Simulation summary

compound, space group, system, functional, remark, result, expt.
Li2ZnSnSe4, Pc, Al on Sn's site, r2SCAN with HSE06 band edges, -, unpaired electrons (charge +1) 0.00; unpaired electrons (charge 0) 1; unpaired electrons (charge -1) 0.00, -
"3C-Ag(111) on rhombohedral RbSmSe₂(101̄4), coincidence cell 2", -, -, r2SCAN+rVV10, -, shortest distance across 2.78 Å; interface dipole 1.46 eV, -
AgGaTe₂, "P4̄m2, no. 115", "(001) slab, terminated by a half layer of Ag, with Te beneath", r2SCAN+rVV10, -, outer atoms move out from slab middle (Ag) -1.23 Å, -
LaAlO₃, "Cmcm, no. 63", "Mg_Al center, Wyckoff 4c, x = 0, y = 0.41, z = 0.25", r2SCAN with HSE06 band edges, further charges may be stable, zero phonon line (electron capture at charge 0) 4.79 eV; relaxation energy (electron capture at charge 0) 1.19 eV; mean phonon energy (electron capture at charge 0) 50 meV; lower bound on the Huang Rhys factor (electron capture at charge 0) 23.9; classical barrier to nonradiative capture (electron capture at charge 0) 2.72 eV; emission peak if radiative (electron capture at charge 0) 3.60 eV, -
Sc₄PS₄, "I4/m, no. 87", -, HSEsol, -, density of states within about 0.2 eV of the Fermi level 0.234 states/eV per atom, -
Bi₃WO₇, "C2, no. 5", -, "Meep, on r2SCAN+U with the gap of HSE06", -, wire-grid extinction ratio at 365 nm 7.6 dB; wire-grid transmittance at 365 nm 84 %, -
NiGe, "P6₃/mmc, no. 194", -, r2SCAN, -, mean Bader basin volume (Ni) 12.1 Å³; mean Bader basin volume (Ge) 15.4 Å³, -
Ta3NbO4(AsO4)4, P4, -, r2SCAN, -, computed band gap 3.84 eV, -
YSi2, Fm-3m, -, HSE06, -, density of states within about 0.2 eV of the Fermi level 0.465 states/eV per atom; mean Fermi velocity 9.261 10⁵ m/s; energy relative to the I41/amd structure 839.9 meV/atom, -
C9H11BrN2O4, P21, -, r2SCAN+rVV10, -, energy above hull 298 meV/atom; cohesive energy 4.66 eV/atom; density 1.77 g/cm³, -
PtCuSn₂, "P3̄m1, no. 164", -, r2SCAN, -, volume 19.5 Å³/atom, -
chernovite (YAsO₄), -, -, r2SCAN, -, mean lattice thermal conductivity at 300 K 13.30 W/(m K); lattice thermal conductivity across the c axis at 300 K 11.17 W/(m K); lattice thermal conductivity along the c axis at 300 K 17.56 W/(m K); mean lattice thermal conductivity at 300 K with a single isotope of each element 13.31 W/(m K), -
AgAuNb2Se4, P-3m1, -, r2SCAN, -, interband onset 0.60 eV; sunlight absorbed by an opaque piece 62 %; daylight through a 10 nm film 48 %; width of hyperbolic range 0.00 eV; mean interband ε2 from 800 to 2500 nm 8.7, -
ZnAl₂SnN₄, "Cm, no. 8", -, WC, -, hole mass (harmonic mean over directions) 0.542 m_e, -
BaZrN₂, "P4/nmm, no. 129", -, r2SCAN, -, thermal expansion at 300 K (a) 7.0 ppm/K; thermal expansion at 300 K (b) 7.0 ppm/K; thermal expansion at 300 K (c) 9.6 ppm/K, -
Sr2Pd3Ga4Ge, P-4m2, -, r2SCAN, -, nearest neighbours (Pd–Ga) 2.54 Å; nearest neighbours (Ga–Ge) 2.61 Å; nearest neighbours (Sr–Ga) 3.31 Å, -
Ra₂Al₂O₅, "Ima2, no. 46", -, r2SCAN, -, r2SCAN gap without the coupling 3.07 eV, -
Hg₂GeSe₄, "I4̄, no. 82", -, r2SCAN, signs depend on the cell's orientation, second-harmonic coefficient (d14) 120 pm/V; second-harmonic coefficient (d31) -38.6 pm/V, -
chalcopyrite ZnSiAs₂, -, -, WC, doubtful: it includes the strain energy of another functional's geometry, formation energy -0.17 eV/atom, formation enthalpy = -92.9 kJ/mol
AgCd₂AlTe₄, "I4̄2m, no. 121", -, r2SCAN+rVV10 and r2SCAN, -, electron Frohlich coupling 0.300; electron polaron binding 6.4 meV; electron polaron mass 0.12 m_e; hole Frohlich coupling 0.655; hole polaron binding 14 meV; mean longitudinal polar phonon 21 meV, -
face-centered cubic Pt(110) on cubic ZnSe(110), -, -, r2SCAN+rVV10, this method failed a lab check: work of separation, work of separation 2.09 J/m², -
W₂Nb₅, "R3̄m, no. 166", in the unit cell of Ta₂Nb₅, HSE06, -, computed band gap 0.00 eV, -
MgBeS₂, "P4̄m2, no. 115", -, r2SCAN, -, gap slope with pressure -17.5 meV/GPa; computed gap slope with log volume 1.32 eV; computed least direct gap slope with log volume 1.32 eV; hydrostatic bulk modulus 75.2 GPa, -
TaNb5Co2, I4/mmm, -, r2SCAN, -, density of states within about 0.2 eV of the Fermi level 1.043 states/eV per atom; shear modulus (Hill average) 42.06 GPa; Young's modulus (Hill average) 117.8 GPa; elastic constant C11 271.8 GPa; elastic constant C12 197.1 GPa; elastic constant C13 140.4 GPa, -